1. CuRu2Sc3 in No. 65: r2SCAN atomic volume 16.5 Å³/atom